Calculated properties

r2SCAN gives Ag5Al6 (C2/m) a permittivity at 633 nm (ε1) of -26 and a permittivity at 633 nm (ε2) of 27.